{"formula": "TlCuScS3", "sg": "P21/m", "xc": "r2SCAN meta-GGA", "reflectance (450 nm) [%]": 29, "reflectance (550 nm) [%]": 19, "reflectance (633 nm) [%]": 21, "reflectance (650 nm) [%]": 20}
{"formula": "PtCuAu2", "sg": "P4mm", "xc": "r2SCAN meta-GGA", "reflectance (450 nm) [%]": 56, "reflectance (550 nm) [%]": 63, "reflectance (633 nm) [%]": 66, "reflectance (650 nm) [%]": 67}
{"formula": "AuCu3-type PrSn3", "xc": "r2SCAN meta-GGA", "reflectance (450 nm) [%]": 69, "reflectance (550 nm) [%]": 71, "reflectance (633 nm) [%]": 74, "reflectance (650 nm) [%]": 75}
{"formula": "MgCrB4", "sg": "P6/mmm", "xc": "r2SCAN meta-GGA", "reflectance (450 nm) [%]": 45, "reflectance (550 nm) [%]": 42, "reflectance (633 nm) [%]": 47, "reflectance (650 nm) [%]": 48}
{"formula": "Zn2Ga5Sn", "sg": "Immm", "xc": "r2SCAN meta-GGA", "reflectance (450 nm) [%]": 88, "reflectance (550 nm) [%]": 87, "reflectance (633 nm) [%]": 86, "reflectance (650 nm) [%]": 86}
{"formula": "TaW4Mo", "sg": "P21/m", "xc": "r2SCAN meta-GGA", "reflectance (450 nm) [%]": 53, "reflectance (550 nm) [%]": 53, "reflectance (633 nm) [%]": 58, "reflectance (650 nm) [%]": 59}
{"formula": "NiAlSn", "sg": "F-43m", "xc": "r2SCAN meta-GGA", "reflectance (450 nm) [%]": 61, "reflectance (550 nm) [%]": 39, "reflectance (633 nm) [%]": 29, "reflectance (650 nm) [%]": 28}
{"formula": "Ti4CrMn5", "sg": "P4/mmm", "xc": "r2SCAN meta-GGA", "reflectance (450 nm) [%]": 45, "reflectance (550 nm) [%]": 44, "reflectance (633 nm) [%]": 47, "reflectance (650 nm) [%]": 48}
{"formula": "Mg5Ag6", "sg": "Immm", "xc": "r2SCAN meta-GGA", "reflectance (450 nm) [%]": 83, "reflectance (550 nm) [%]": 83, "reflectance (633 nm) [%]": 82, "reflectance (650 nm) [%]": 83}
{"formula": "TaNi15Ge4", "sg": "P4/mmm", "xc": "r2SCAN meta-GGA", "reflectance (450 nm) [%]": 55, "reflectance (550 nm) [%]": 62, "reflectance (633 nm) [%]": 67, "reflectance (650 nm) [%]": 68}
{"formula": "MnCoZn", "sg": "I4mm", "xc": "r2SCAN meta-GGA", "reflectance (450 nm) [%]": 49, "reflectance (550 nm) [%]": 50, "reflectance (633 nm) [%]": 46, "reflectance (650 nm) [%]": 43}
{"formula": "SrScCu10", "sg": "Pmmm", "xc": "r2SCAN meta-GGA", "reflectance (450 nm) [%]": 52, "reflectance (550 nm) [%]": 56, "reflectance (633 nm) [%]": 62, "reflectance (650 nm) [%]": 64}
{"formula": "ordered Ba0.25Sr0.25Ca0.5In", "sg": "R-3m", "xc": "r2SCAN meta-GGA", "reflectance (450 nm) [%]": 62, "reflectance (550 nm) [%]": 59, "reflectance (633 nm) [%]": 65, "reflectance (650 nm) [%]": 66}
{"formula": "CaAgO2", "sg": "Pmma", "xc": "r2SCAN meta-GGA", "reflectance (450 nm) [%]": 36, "reflectance (550 nm) [%]": 42, "reflectance (633 nm) [%]": 50, "reflectance (650 nm) [%]": 50}
{"formula": "Ti3PtN", "sg": "I4/mcm", "xc": "r2SCAN meta-GGA", "reflectance (450 nm) [%]": 49, "reflectance (550 nm) [%]": 48, "reflectance (633 nm) [%]": 53, "reflectance (650 nm) [%]": 54}
{"formula": "MgZn4Bi", "sg": "F-43m", "xc": "r2SCAN meta-GGA", "reflectance (450 nm) [%]": 85, "reflectance (550 nm) [%]": 83, "reflectance (633 nm) [%]": 83, "reflectance (650 nm) [%]": 84}
{"formula": "Ni2SbTe2", "sg": "P63/mmc", "xc": "r2SCAN+rVV10", "reflectance (450 nm) [%]": 58, "reflectance (550 nm) [%]": 56, "reflectance (633 nm) [%]": 59, "reflectance (650 nm) [%]": 59}
{"formula": "La3ScIr8", "sg": "R3m", "xc": "r2SCAN meta-GGA", "reflectance (450 nm) [%]": 64, "reflectance (550 nm) [%]": 64, "reflectance (633 nm) [%]": 70, "reflectance (650 nm) [%]": 70}
{"formula": "HfCoNiGa", "sg": "F-43m", "xc": "r2SCAN meta-GGA", "reflectance (450 nm) [%]": 36, "reflectance (550 nm) [%]": 57, "reflectance (633 nm) [%]": 58, "reflectance (650 nm) [%]": 57}
{"formula": "CrRh", "sg": "Pmma", "xc": "r2SCAN meta-GGA", "reflectance (450 nm) [%]": 62, "reflectance (550 nm) [%]": 60, "reflectance (633 nm) [%]": 64, "reflectance (650 nm) [%]": 65}
{"formula": "Y4IrGe3", "sg": "Pmm2", "xc": "r2SCAN meta-GGA", "reflectance (450 nm) [%]": 42, "reflectance (550 nm) [%]": 44, "reflectance (633 nm) [%]": 51, "reflectance (650 nm) [%]": 52}
{"formula": "La2Ni4BiSb3", "sg": "P-4m2", "xc": "r2SCAN meta-GGA", "reflectance (450 nm) [%]": 41, "reflectance (550 nm) [%]": 48, "reflectance (633 nm) [%]": 50, "reflectance (650 nm) [%]": 50}
{"formula": "Ba3Ag2Zn", "sg": "P4/mmm", "xc": "r2SCAN meta-GGA", "reflectance (450 nm) [%]": 55, "reflectance (550 nm) [%]": 37, "reflectance (633 nm) [%]": 31, "reflectance (650 nm) [%]": 34}
{"formula": "Y2RuIr3Si4", "sg": "P-4m2", "xc": "r2SCAN meta-GGA", "reflectance (450 nm) [%]": 48, "reflectance (550 nm) [%]": 47, "reflectance (633 nm) [%]": 49, "reflectance (650 nm) [%]": 49}
{"formula": "LaRu2IrB2", "sg": "Cmmm", "xc": "r2SCAN meta-GGA", "reflectance (450 nm) [%]": 44, "reflectance (550 nm) [%]": 45, "reflectance (633 nm) [%]": 49, "reflectance (650 nm) [%]": 48}
{"formula": "BaCuF6", "sg": "R-3m", "xc": "r2SCAN meta-GGA", "reflectance (450 nm) [%]": 22, "reflectance (550 nm) [%]": 17, "reflectance (633 nm) [%]": 9, "reflectance (650 nm) [%]": 9}
{"formula": "BaAgAu2Zn2", "sg": "P-3m1", "xc": "r2SCAN meta-GGA", "reflectance (450 nm) [%]": 59, "reflectance (550 nm) [%]": 65, "reflectance (633 nm) [%]": 69, "reflectance (650 nm) [%]": 69}
{"formula": "Sc2W2Si2C", "sg": "C2/m", "xc": "r2SCAN meta-GGA", "reflectance (450 nm) [%]": 49, "reflectance (550 nm) [%]": 49, "reflectance (633 nm) [%]": 48, "reflectance (650 nm) [%]": 48}
{"formula": "Sc5ZrGa6", "sg": "Cmmm", "xc": "r2SCAN meta-GGA", "reflectance (450 nm) [%]": 54, "reflectance (550 nm) [%]": 58, "reflectance (633 nm) [%]": 60, "reflectance (650 nm) [%]": 60}
{"formula": "Sc6As3P2Se", "sg": "C2/m", "xc": "r2SCAN meta-GGA", "reflectance (450 nm) [%]": 38, "reflectance (550 nm) [%]": 40, "reflectance (633 nm) [%]": 39, "reflectance (650 nm) [%]": 38}
{"formula": "Bi4As3Se", "sg": "Pm", "xc": "r2SCAN+rVV10", "reflectance (450 nm) [%]": 79, "reflectance (550 nm) [%]": 76, "reflectance (633 nm) [%]": 75, "reflectance (650 nm) [%]": 75}
{"formula": "Zr4ZnP", "sg": "P4/mcc", "xc": "r2SCAN meta-GGA", "reflectance (450 nm) [%]": 52, "reflectance (550 nm) [%]": 56, "reflectance (633 nm) [%]": 59, "reflectance (650 nm) [%]": 59}